Computed values

r2SCAN gives orthorhombic Sc2ZrPd4Si4 (Immm) an EFG V_zz (Sc) of 0.98 ×10²¹ V/m², an EFG asymmetry (Sc) of 0.42, a Sc quadrupolar coupling constant C_Q (absolute value) of 5.20 MHz, a highest ν_NQR(Sc) of 1.09 MHz, an EFG V_zz (Zr) of -2.83 ×10²¹ V/m² and an EFG asymmetry (Zr) of 0.45.
r2SCAN predicts that K2MgH4 (I4/mmm) has an EFG V_zz (K) of 0.012 ×10²¹ V/m², an EFG asymmetry (K) of 0.00, a K quadrupolar coupling constant C_Q (absolute value) of 0.018 MHz, a highest ν_NQR(K) of 0.009 MHz, an EFG V_zz (Mg) of -0.59 ×10²¹ V/m² and an EFG asymmetry (Mg) of 0.00.
r2SCAN predicts that orthorhombic VWRhPt (Pmmm) has an EFG V_zz (V) of 2.94 ×10²¹ V/m², an EFG asymmetry (V) of 0.09, a V quadrupolar coupling constant C_Q (absolute value) of 3.69 MHz and a highest ν_NQR(V) of 0.791 MHz.
r2SCAN+rVV10 predicts that tetragonal C10H6Cl6HgN2 (P-4b2) has an EFG V_zz (N) of -6.58 ×10²¹ V/m², an EFG asymmetry (N) of 0.23, a N quadrupolar coupling constant C_Q (absolute value) of 3.25 MHz and a highest ν_NQR(N) of 2.62 MHz.
r2SCAN predicts that orthorhombic Cr3N (C222_1) has an EFG V_zz (N) of -1.08 ×10²¹ V/m², an EFG asymmetry (N) of 0.24, a N quadrupolar coupling constant C_Q (absolute value) of 0.532 MHz and a highest ν_NQR(N) of 0.430 MHz.
r2SCAN+rVV10 predicts that SrEr2Se4 (Pnma) has an EFG V_zz (Sr) of 0.25 ×10²¹ V/m², an EFG asymmetry (Sr) of 0.44, a Sr quadrupolar coupling constant C_Q (absolute value) of 1.86 MHz and a highest ν_NQR(Sr) of 0.304 MHz.
r2SCAN gives rhombohedral Sc4MgPtCu2 (R-3m) an EFG V_zz (Mg) of -0.88 ×10²¹ V/m², an EFG asymmetry (Mg) of 0.00, a Mg quadrupolar coupling constant C_Q (absolute value) of 4.22 MHz, a highest ν_NQR(Mg) of 1.27 MHz, an EFG V_zz (Cu) of 1.13 ×10²¹ V/m² and an EFG asymmetry (Cu) of 0.00.
r2SCAN gives hexagonal Au5Zn3In (P6_3/mcm) an EFG V_zz (Zn) of 3.54 ×10²¹ V/m², an EFG asymmetry (Zn) of 0.41, a Zn quadrupolar coupling constant C_Q (absolute value) of 10.4 MHz and a highest ν_NQR(Zn) of 3.04 MHz.
r2SCAN predicts that orthorhombic Zr2Ti2In3 (Cmmm) has an EFG V_zz (Zr) of 4.39 ×10²¹ V/m², an EFG asymmetry (Zr) of 0.36, a Zr quadrupolar coupling constant C_Q (absolute value) of 18.7 MHz, a highest ν_NQR(Zr) of 5.47 MHz, an EFG V_zz (Ti) of 1.35 ×10²¹ V/m² and an EFG asymmetry (Ti) of 0.26.
r2SCAN predicts that orthorhombic BaPbSi2O6 (Cmcm) has an EFG V_zz (Si) of -3.04 ×10²¹ V/m² and an EFG asymmetry (Si) of 0.85.
r2SCAN gives hexagonal ordered Sr0.5Ca0.5GaSi (P6_3/mmc) an EFG V_zz (Sr) of 1.47 ×10²¹ V/m², an EFG asymmetry (Sr) of 0.00, a Sr quadrupolar coupling constant C_Q (absolute value) of 10.9 MHz, a highest ν_NQR(Sr) of 1.81 MHz, an EFG V_zz (Ca) of 0.74 ×10²¹ V/m² and an EFG asymmetry (Ca) of 0.00.
r2SCAN gives BaMg2Zn (Cmcm) an EFG V_zz (Ba) of 8.53 ×10²¹ V/m², an EFG asymmetry (Ba) of 0.31, a Ba quadrupolar coupling constant C_Q (absolute value) of 48.7 MHz, a highest ν_NQR(Ba) of 24.7 MHz, an EFG V_zz (Mg) of 1.02 ×10²¹ V/m² and an EFG asymmetry (Mg) of 0.41.
r2SCAN predicts that Ca3Cu6Si2 (Im-3m) has an EFG V_zz (Ca) of 2.70 ×10²¹ V/m², an EFG asymmetry (Ca) of 0.00, a Ca quadrupolar coupling constant C_Q (absolute value) of 2.67 MHz, a highest ν_NQR(Ca) of 0.572 MHz, an EFG V_zz (Cu) of 4.63 ×10²¹ V/m² and an EFG asymmetry (Cu) of 0.15.
r2SCAN predicts that monoclinic ScMgAg4 (C2/m) has an EFG V_zz (Sc) of -1.46 ×10²¹ V/m², an EFG asymmetry (Sc) of 1, a Sc quadrupolar coupling constant C_Q (absolute value) of 7.77 MHz, a highest ν_NQR(Sc) of 1.49 MHz, an EFG V_zz (Mg) of -0.59 ×10²¹ V/m² and an EFG asymmetry (Mg) of 0.04.
r2SCAN predicts that tetragonal ordered Zr1.5Ti0.5Rh (P4/mmm) has an EFG V_zz (Ti) of 4.67 ×10²¹ V/m², an EFG asymmetry (Ti) of 0.00, a Ti quadrupolar coupling constant C_Q (absolute value) of 27.9 MHz, a highest ν_NQR(Ti) of 5.97 MHz, an EFG V_zz (Rh) of -5.45 ×10²¹ V/m² and an EFG asymmetry (Rh) of 0.00.
r2SCAN+rVV10 gives tetragonal BaS3 (barium trisulfide) (P-42_1m) an EFG V_zz (Ba) of -3.11 ×10²¹ V/m², an EFG asymmetry (Ba) of 0.00, a Ba quadrupolar coupling constant C_Q (absolute value) of 17.7 MHz and a highest ν_NQR(Ba) of 8.87 MHz.